DFT results

At the mBEEF level, RaPtBr₃Cl₃ in Cm, no. 8 shows a volume of the conventional unit cell of 509.9 Å³ and a number of formula units Z of 2. At the PET-OMat-S (machine-learned potential) level, TiV₃In₂Ge₂ in P3m1, no. 156 shows a volume of the conventional unit cell of 144.7 Å³ and a number of atoms in the cell of 8. At the DFT-r2SCAN level, Ag₅Cu₃(PO₄)₄ in C2/c, no. 15 shows a volume of the conventional unit cell (Z = 4) of 1375 Å³. According to DFT-PBE, TaNbN₂ in P-6m2, no. 187 has a volume of the conventional unit cell of 43.96 Å³ and a number of formula units Z of 1. According to PET-OMat-S (machine-learned potential), PtNiGeSi in P4mm, no. 99 has a volume of the conventional unit cell (Z = 1) of 56.46 Å³. At the r²SCAN+rVV10 level, Cd₃₀SnSe₂₁S₁₁ in Cm, no. 8 shows a volume of the conventional unit cell of 3430 Å³ and a number of formula units Z of 2. At the DFT-r2SCAN level, thulium sesquitelluride in Fddd, no. 70 shows a volume of the conventional unit cell of 2703 Å³ and a number of formula units Z of 16. At the DFT-PBEsol level, Zr₃N₂ in R-3c, no. 167 shows a volume of the conventional unit cell (hexagonal axes, 30 atoms) of 423.6 Å³. According to DFT-r2SCAN, RbZr₁₀O₄N₈ in P2/m, no. 10 has a volume of the conventional unit cell (Z = 1) of 314.2 Å³ and a volume per atom of 13.66 Å³. According to DFT-r2SCAN, MnGaSi in Imma has a volume of the conventional unit cell of 180.8 Å³ and a number of atoms in the cell of 12. At the PET-MAD-S 1.6 (machine-learned potential) level, zirconium digermanide in Cmcm, no. 63 shows a volume of the conventional unit cell of 219.9 Å³ and a number of atoms in the cell of 12. According to r²SCAN+SOC, Ta₂NbAsP₂ in Amm2, no. 38 has a volume of the conventional unit cell (Z = 2) of 196.5 Å³ and a volume per atom of 16.37 Å³. At the rev-vdW-DF2 level, SnGeSe2 in Pmc21 shows a volume of the conventional unit cell (8 atoms) of 203.4 Å³. At the DFT-PBE level, Pr₂NiCuAl₂ in Pm, no. 6 shows a volume of the conventional unit cell of 368.5 Å³ and a number of atoms in the cell of 18. At the DFT-r2SCAN level, RhZn₇ in Fm-3m, no. 225 shows a volume of the conventional unit cell (Z = 4) of 441.1 Å³. According to DFT-PBEsol, Sc2RuCu in Fm-3m has a volume of the conventional unit cell of 258.0 Å³ and a number of atoms in the cell of 16.